Q: What does r2SCAN+rVV10 give for KAgMgS2 (space group P2/c)?
A: The atomic volume is 24.5 Å³/atom.

Task: estimate the DFT-HSE06 result for HfPoSe4 (space group P2/m, #10).
Answer: calculated monolayer bandgap E_g 1.95 eV

Q: What does DFT-HSE06 give for MgMn2(BO3)2 (space group R3, #146)?
A: The calculated direct gap E_g^dir is 4.73 eV.

Q: What does HSE06+D3 give for LaFClI (space group R3m, #160) ((0001) biaxial strain, ε = +1.5%)?
A: The lowest optical phonon frequency at Γ (imaginary shown as negative) is 76.52 cm⁻¹.